{"compound": "Ba₂ThTiS₆", "space_group": "C2/m, #12", "method": "r2SCAN+rVV10", "E_above_hull [meV/atom]": 81, "cohesive energy Ec [eV per atom]": 5.55, "ρ [g/cm^3]": 4.79, "formation energy with SOC [eV per atom]": -2.132}
{"compound": "TlPt(SO₄)₂", "space_group": "C2/m, #12", "method": "r2SCAN", "E_above_hull [meV/atom]": 15, "cohesive energy Ec [eV per atom]": 4.17, "ρ [g/cm^3]": 5.43, "formation energy with SOC [eV per atom]": -1.123}
{"compound": "Cs₂MnTe₂", "space_group": "Ibam, #72", "method": "r2SCAN+rVV10", "E_above_hull [meV/atom]": 0.0, "cohesive energy Ec [eV per atom]": 3.12, "ρ [g/cm^3]": 4.47, "formation energy with SOC [eV per atom]": -1.113}
{"compound": "Ba8P3N", "space_group": "C222", "method": "r2SCAN+rVV10", "E_above_hull [meV/atom]": 65, "cohesive energy Ec [eV per atom]": 3.66, "ρ [g/cm^3]": 3.85}
{"compound": "C14H20CaO2", "space_group": "Fdd2", "method": "r2SCAN+rVV10", "E_above_hull [meV/atom]": 217, "cohesive energy Ec [eV per atom]": 4.61, "ρ [g/cm^3]": 1.32}
{"compound": "CuZnSi₄O₁₀", "space_group": "P4/ncc, #130", "method": "r2SCAN", "E_above_hull [meV/atom]": 72, "cohesive energy Ec [eV per atom]": 5.78, "ρ [g/cm^3]": 3.54}
{"compound": "C₆H₁₅Cl₃N₃Sc", "space_group": "P2₁/m, #11", "method": "r2SCAN+rVV10", "E_above_hull [meV/atom]": 160, "cohesive energy Ec [eV per atom]": 4.19, "ρ [g/cm^3]": 1.52}
{"compound": "UVSe3", "space_group": "Pnma", "method": "r2SCAN", "E_above_hull [meV/atom]": 0.0, "cohesive energy Ec [eV per atom]": 4.95, "ρ [g/cm^3]": 7.72, "formation energy with SOC [eV per atom]": -1.396}
{"compound": "PtS₂", "space_group": "P6₃mc, #186", "method": "r2SCAN+rVV10", "E_above_hull [meV/atom]": 0.0, "cohesive energy Ec [eV per atom]": 4.53, "ρ [g/cm^3]": 7.43, "formation energy with SOC [eV per atom]": -0.444, "observed": "PtS2 (P-3m1): cohesive energy = 4.25 eV per atom (heats of formation), density = 7.66 g/cm³ (298 K), formation enthalpy = -108.8 kJ/mol, or -0.3759 eV/atom"}
{"compound": "Cs3Ce2AgS6", "space_group": "C2/m", "method": "r2SCAN+rVV10", "E_above_hull [meV/atom]": 61, "cohesive energy Ec [eV per atom]": 4.34, "ρ [g/cm^3]": 4.65}
{"compound": "Ca2NiTe4O10Cl2", "space_group": "P-1", "method": "r2SCAN+U", "E_above_hull [meV/atom]": 0.0, "ρ [g/cm^3]": 4.63, "formation energy with SOC [eV per atom]": -1.747}
{"compound": "HgCrO4", "space_group": "Cmcm", "method": "r2SCAN", "E_above_hull [meV/atom]": 0.0, "cohesive energy Ec [eV per atom]": 3.87, "ρ [g/cm^3]": 5.84, "formation energy with SOC [eV per atom]": -1.314, "observed": "HgCrO4 (monoclinic): density = 6.06 g/cm³ (298 K)"}
{"compound": "Cu2FeSiSe4", "space_group": "I-42m", "method": "r2SCAN", "E_above_hull [meV/atom]": 19, "cohesive energy Ec [eV per atom]": 3.78, "ρ [g/cm^3]": 5.20}
{"compound": "YCo₃O₆", "space_group": "C2/m, #12", "method": "r2SCAN+U", "E_above_hull [meV/atom]": 20, "ρ [g/cm^3]": 5.57}
{"compound": "Zn₄MnSe₅", "space_group": "R3m, #160", "method": "r2SCAN", "E_above_hull [meV/atom]": 6, "cohesive energy Ec [eV per atom]": 3.04, "ρ [g/cm^3]": 5.10, "observed": "Zn0.8Mn0.2Se (alloy, wurtzite, P63mc): density = 5.0685 g/cm³ (X-ray density, X-ray diffraction)"}
{"compound": "CsRbTlSb", "space_group": "Imm2, #44", "method": "r2SCAN+rVV10", "E_above_hull [meV/atom]": 11, "cohesive energy Ec [eV per atom]": 2.14, "ρ [g/cm^3]": 5.38, "formation energy with SOC [eV per atom]": -0.470}
{"compound": "Mn₂ThO₆", "space_group": "C2/m, #12", "method": "r2SCAN+U", "E_above_hull [meV/atom]": 72, "ρ [g/cm^3]": 6.60, "formation energy with SOC [eV per atom]": -2.607}
{"compound": "C₁₀H₁₂O₄S", "space_group": "P2₁, #4", "method": "r2SCAN+rVV10", "E_above_hull [meV/atom]": 203, "cohesive energy Ec [eV per atom]": 4.75, "ρ [g/cm^3]": 1.50}
{"compound": "C₁₅H₁₃N₃O₅", "space_group": "P1̄, #2", "method": "r2SCAN+rVV10", "E_above_hull [meV/atom]": 324, "cohesive energy Ec [eV per atom]": 5.04, "ρ [g/cm^3]": 1.61}
{"compound": "BaZn₂Hf₂O₇", "space_group": "I4/mmm, #139", "method": "r2SCAN", "E_above_hull [meV/atom]": 95, "cohesive energy Ec [eV per atom]": 6.06, "ρ [g/cm^3]": 8.01, "formation energy with SOC [eV per atom]": -2.921}
{"compound": "Ti₄V(PO₄)₆", "space_group": "R3̄, #148", "method": "r2SCAN+U", "E_above_hull [meV/atom]": 0.0, "ρ [g/cm^3]": 3.06}
{"compound": "KTlPbSe₂", "space_group": "C2/m, #12", "method": "r2SCAN+rVV10", "E_above_hull [meV/atom]": 73, "cohesive energy Ec [eV per atom]": 3.10, "ρ [g/cm^3]": 6.09, "formation energy with SOC [eV per atom]": -0.693}
{"compound": "CsSrSmCl₆", "space_group": "P3̄1c, #163", "method": "r2SCAN+rVV10", "remark": "4f levels left out", "E_above_hull [meV/atom]": 73, "ρ [g/cm^3]": 2.92}
{"compound": "K₅Zr₂F₁₃", "space_group": "C2/m, #12", "method": "r2SCAN", "E_above_hull [meV/atom]": 1, "cohesive energy Ec [eV per atom]": 4.98, "ρ [g/cm^3]": 3.06}